{"compound": "Si7Sb", "space_group": "I-42m", "method": "PBE", "density [g/cm³]": 3.02, "energy above competing phases [meV/atom]": 133, "cohesive energy [eV/atom]": 4.19, "states at Fermi level [per eV per atom]": 0.32}
{"compound": "palladium gold thallium selenide (Pd4AuTl2Se2)", "space_group": "P4/mmm", "method": "r2SCAN+rVV10", "density [g/cm³]": 11.18, "energy above competing phases [meV/atom]": 42, "cohesive energy [eV/atom]": 3.82, "states at Fermi level [per eV per atom]": 0.36}
{"compound": "manganese chromium oxide (Mn2CrO6)", "space_group": "P1", "method": "r2SCAN+U", "density [g/cm³]": 4.86, "energy above competing phases [meV/atom]": 26}
{"compound": "barium calcium beryllium arsenide (BaCaBe4As4)", "space_group": "P-3m1", "method": "r2SCAN+rVV10", "density [g/cm³]": 4.50, "energy above competing phases [meV/atom]": 63, "cohesive energy [eV/atom]": 3.94}
{"compound": "lutetium iridium germanide (Lu3Ir2Ge3)", "space_group": "Cmcm", "method": "r²SCAN", "density [g/cm³]": 12.29, "energy above competing phases [meV/atom]": 2, "cohesive energy [eV/atom]": 5.84, "states at Fermi level [per eV per atom]": 0.35}
{"compound": "intermetallic ZrVW8", "space_group": "P4/n", "method": "PBE", "density [g/cm³]": 16.42, "energy above competing phases [meV/atom]": 89, "cohesive energy [eV/atom]": 7.86, "states at Fermi level [per eV per atom]": 0.47}
{"compound": "Na2BaVS4", "space_group": "P-421c", "method": "r²SCAN", "density [g/cm³]": 3.18, "energy above competing phases [meV/atom]": 30, "cohesive energy [eV/atom]": 4.12}
{"compound": "MnTcF6", "space_group": "R-3", "method": "r²SCAN", "density [g/cm³]": 4.08, "energy above competing phases [meV/atom]": -99, "cohesive energy [eV/atom]": 4.51}
{"compound": "Sr2MnNbO6", "space_group": "I4/m", "method": "r2SCAN+U", "density [g/cm³]": 5.57, "energy above competing phases [meV/atom]": -27}
{"compound": "TlSe-type InGaTe2", "space_group": "I4/mcm", "method": "HSE06", "density [g/cm³]": 5.93, "energy above competing phases [meV/atom]": 90}
{"compound": "cesium gold fluoride (CsAuF4)", "space_group": "Immm", "method": "r²SCAN", "density [g/cm³]": 5.94, "energy above competing phases [meV/atom]": -101, "cohesive energy [eV/atom]": 3.24}
{"compound": "intermetallic NaSrAu4", "space_group": "Imm2", "method": "PBEsol", "density [g/cm³]": 11.02, "states at Fermi level [per eV per atom]": 0.28}
{"compound": "Mg6SiSb2Te", "space_group": "P-4m2", "method": "PBE", "density [g/cm³]": 3.20, "energy above competing phases [meV/atom]": 12, "cohesive energy [eV/atom]": 2.54}
{"compound": "FeNiAs", "space_group": "P-62m", "method": "r²SCAN", "density [g/cm³]": 8.14, "states at Fermi level [per eV per atom]": 0.38}
{"compound": "In4Se3", "space_group": "Pnnm", "method": "r2SCAN+rVV10", "density [g/cm³]": 5.96, "energy above competing phases [meV/atom]": 9, "cohesive energy [eV/atom]": 3.22}
{"compound": "Ti5B4S3", "space_group": "P-6m2", "method": "PBE", "density [g/cm³]": 4.55, "energy above competing phases [meV/atom]": 25, "cohesive energy [eV/atom]": 6.30, "states at Fermi level [per eV per atom]": 0.21}
{"compound": "elpasolite Rb2NaAlF6", "space_group": "Fm-3m", "method": "r²SCAN", "density [g/cm³]": 3.93, "energy above competing phases [meV/atom]": -53, "cohesive energy [eV/atom]": 4.60}
{"compound": "CsICl2", "space_group": "Pa-3", "method": "r²SCAN", "density [g/cm³]": 3.39, "cohesive energy [eV/atom]": 2.45, "experimental value": "CsICl2 (R-3m): density = 3.86 g/cm³"}
{"compound": "La2InSiH3", "space_group": "Amm2", "method": "r²SCAN", "density [g/cm³]": 5.92, "cohesive energy [eV/atom]": 3.81, "states at Fermi level [per eV per atom]": 0.095}
{"compound": "I-Cu2WSe4", "method": "r2SCAN+rVV10", "density [g/cm³]": 6.33, "cohesive energy [eV/atom]": 4.29}
{"compound": "zirconium titanium nitride (ZrTiN)", "space_group": "Pmn2_1", "method": "r²SCAN", "density [g/cm³]": 5.97, "cohesive energy [eV/atom]": 6.41, "states at Fermi level [per eV per atom]": 0.468}
{"compound": "scandium tantalum nitride (Sc3TaN4)", "space_group": "Pm-3m", "method": "r²SCAN", "density [g/cm³]": 7.04, "energy above competing phases [meV/atom]": 50, "cohesive energy [eV/atom]": 6.87, "states at Fermi level [per eV per atom]": 0.20}
{"compound": "cobalt fluoride (Co2F7)", "space_group": "Cm", "method": "r²SCAN", "density [g/cm³]": 3.58, "cohesive energy [eV/atom]": 3.65}
{"compound": "calcium hydride (CaH2)", "space_group": "Fm-3m", "method": "r²SCAN", "density [g/cm³]": 1.76, "energy above competing phases [meV/atom]": 27, "cohesive energy [eV/atom]": 2.90, "experimental value": "CaH2 (Pnma): density = 1.9 g/cm³ (298 K), cohesive energy = 2.75 eV per atom"}